Task: estimate the r2SCAN+U result for SrCu(SO4)2 [P-1].
Answer: net moment 0.00 μB/atom

Q: What does hybrid DFT (HSE06) give for monoclinic Tl2AgVCl6 [C2/m]?
A: The calculated band gap is 2.62 eV.

Q: What does r2SCAN+rVV10 give for orthorhombic NaGaSiSe4 [Cmcm]?
A: The field gradient Vzz (Na) is -0.68 ×10²¹ V/m², the field gradient's asymmetry (Na) is 0.63, the quadrupole coupling size (Na) is 1.71 MHz, the highest NQR line (Na) is 0.909 MHz, the field gradient Vzz (Ga) is 1.45 ×10²¹ V/m² and the field gradient's asymmetry (Ga) is 0.19.

Task: estimate the r2SCAN+rVV10 result for tetragonal ScZr2NbFe8(001) surface [P-4m2].
Answer: work function 3.66 eV

Task: estimate the DFT (r2SCAN) result for monoclinic NiRuAs6 [C2/m].
Answer: mean Bader basin volume (Ni) 12.2 Å³, mean Bader basin volume (Ru) 16.6 Å³ and mean Bader basin volume (As) 19.8 Å³

Task: estimate the DFT (r2SCAN) result for orthorhombic KSe [Cmce].
Answer: volume 35.0 Å³/atom

Q: What does hybrid DFT (HSE06) give for tetragonal NiSb2O6 [P4_2/mnm]?
A: The electronic permittivity is 4.09, the refractive index is 2.02, the birefringence is 0.100, the reflectance below the gap is 0.114 and the electronic polarisability is 12.2 Å³ per formula unit.

Q: What does DFT (r2SCAN) give for monoclinic Sc6GeP2Te3 [C2/m]?
A: The states at the Fermi level per eV per atom of its element (Sc 3d) is 0.66, the states at the Fermi level per eV per atom of its element (Ge 4s) is 0.003, the states at the Fermi level per eV per atom of its element (Ge 4p) is 0.099, the states at the Fermi level per eV per atom of its element (P 3p) is 0.042, the states at the Fermi level per eV per atom of its element (Te 5s) is 0.002 and the states at the Fermi level per eV per atom of its element (Te 5p) is 0.074.

Task: estimate the r2SCAN+rVV10 result for tetragonal BaMn2Sb2 [I4/mmm] (remark: without LO-TO splitting).
Answer: top optical phonon 209 cm-1

Q: What does r2SCAN+rVV10 give for orthorhombic CuGeO3 [Pmma] (T/K = 600)?
A: The lattice thermal conductivity (a) is 2.6 W/(m K), the lattice thermal conductivity (b) is 9.5 W/(m K) and the lattice thermal conductivity (c) is 1.9 W/(m K).

Q: What does r2SCAN+rVV10 with HSE06 band edges give for the point defect N_S in monoclinic Sr6SeS5 [C2/m] (site multiplicity 4, Wyckoff letter h, frac. coords 0 0.17 0.5)?
A: The emission width at 300 K (hole capture at charge -1) is 0.47 eV.

Q: What does DFT (r2SCAN) give for tetragonal Ba2Pt4Ga3Sn [P-4m2]?
A: The mean Bader basin volume (Ba) is 24.1 Å³, the mean Bader basin volume (Pt) is 25.8 Å³, the mean Bader basin volume (Ga) is 15.4 Å³ and the mean Bader basin volume (Sn) is 20.3 Å³.

Task: estimate the HSE06 (on a learned potential's structures, which DFT didn't relax again where its forces were small, with any size correction from that potential's own relaxations, and in HSE06's lattice) result for eringaite (Ca3Sc2Si3O12) (ion: Cu, by: interstitial, directions: 1).
Answer: migration barrier for interstitial Cu along the easiest path, by HSE06 0.44 eV

Task: estimate the r2SCAN and r2SCAN+rVV10 result for CdI2-type GeI2.
Answer: static permittivity 42.5

Q: What does DFT (r2SCAN) give for tetragonal Zr3Zn2In [P4/mmm]?
A: The unscreened plasma energy of free electrons is 3.43 eV, the least unscreened plasma energy over polarisations is 2.83 eV, the lowest plasmon is 14.59 eV, the sunlight absorbed by an opaque piece is 44 %, the daylight through a 10 nm film is 27 % and the width of hyperbolic range is 0.00 eV.

Q: What does r2SCAN+rVV10 give for monoclinic CsRb2CeI8 [P2/m]?
A: The states at Fermi level with spin-orbit coupling is 0.28 per eV per atom.

Task: estimate the hybrid DFT (HSE06) result for rhombohedral BaIr2Cu [R3m] (under biaxial strain of -3.6% in the (0001) plane) (remark: without LO-TO splitting).
Answer: top optical phonon 239 cm-1

Q: What does hybrid DFT (HSE06) give for OsAl2 [I4/mmm]?
A: The calculated band gap is 0.99 eV.

Q: What does DFT (r2SCAN) give for tetragonal SrGe3 [I4/mmm]?
A: The elastic constant (C11) is 103 GPa, the elastic constant (C12) is 17.9 GPa, the elastic constant (C13) is 26.5 GPa, the elastic constant (C33) is 104 GPa, the elastic constant (C44) is 28.5 GPa and the elastic constant (C66) is 37.4 GPa.

Task: estimate the DFT (r2SCAN) result for orthorhombic La9B3C6Br5 [Pmmn].
Answer: mean Bader basin volume (La) 23.3 Å³, mean Bader basin volume (B) 7.9 Å³, mean Bader basin volume (C) 18.2 Å³ and mean Bader basin volume (Br) 34.5 Å³

Task: estimate the DFT (r2SCAN) result for a random substitutional alloy of Zr5Si1.5Ga1.5 [P6_3/mcm].
Answer: energy of formation -0.73 eV/atom

Q: What does r2SCAN+rVV10 give for orthorhombic Fr2PtS2 [Immm]?
A: The electron density of states mass is 4.3 m_e, the effective density of conduction states at 300 K is 2.2e+20 per cm³, the distance to the next conduction band is 1.21 eV, the hole mass is 1.0 m_e, the hole density of states mass is 1.0 m_e and the effective density of valence states at 300 K is 2.5e+19 per cm³.

Q: What does r2SCAN+rVV10 and r2SCAN give for monoclinic Zn3TeSe2 [Cc]?
A: The elastic constant (C44) is 24.5 GPa, the elastic constant (C55) is 24.3 GPa, the elastic constant (C66) is 31.6 GPa, the elastic constant (C15) is 10.0 GPa, the elastic constant (C25) is -10.0 GPa and the elastic constant (C35) is -0.2 GPa.

Task: estimate the DFT (r2SCAN) result for tetragonal TaMn2Ga5 [I4/mmm].
Answer: mean Bader basin volume (Ta) 16.5 Å³, mean Bader basin volume (Mn) 12.2 Å³ and mean Bader basin volume (Ga) 15.3 Å³

Q: What does DFT (r2SCAN) give for orthorhombic Ti3Ir4Zn [Pmma]?
A: The permittivity at 633 nm (ε1) is 11 and the permittivity at 633 nm (ε2) is 26.

Task: estimate the HSE12+SOC result for Zn5S2Se2Te [R3m].
Answer: calculated band gap 1.22 eV

Q: What does hybrid DFT (HSE06) give for TlInO3 [R-3]?
A: The calculated least direct gap is 1.23 eV.

Q: What does DFT (r2SCAN) give for orthorhombic Ti6Ge5 [Ibam] (T/K = 600)?
A: The frequency below which heat is carried in 100 nm grains (50%) is 83 cm-1 and the frequency below which heat is carried in 100 nm grains (90%) is 214 cm-1.

Q: What does hybrid DFT (HSE06) give for amorphous Si-Sr-O (cation ratio Si:Sr = 60:40) (remark: a learned potential made the glass)?
A: The calculated gap with tail states is 5.492 eV.

Task: estimate the r2SCAN + SOC result for electrons in Ag2Mg2TeO6 [C2/m].
Answer: Seebeck coefficient at 600 K (doping 1e+18 per cm³) -504 μV/K, Seebeck coefficient at 600 K (doping 1e+19 per cm³) -309 μV/K and Seebeck coefficient at 600 K (doping 1e+20 per cm³) -133 μV/K

Q: What does HISS+SOC give for trigonal Li2HfF6 [P-31m] (under 6 GPa pressure)?
A: The calculated band gap is 11.11 eV.

Task: estimate the DFT (r2SCAN) result for RbAlF4 [Pmmn] (at 300 K).
Answer: lattice thermal conductivity 3.0 W/(m K), isotopically pure lattice thermal conductivity 3.0 W/(m K), lattice thermal conductivity in 100 nm grains 2.9 W/(m K), lattice thermal diffusivity 1.2 mm²/s, isochoric heat capacity 2.47 MJ/(m³ K) and heat capacity weighted anharmonic linewidth percent of frequency 4.0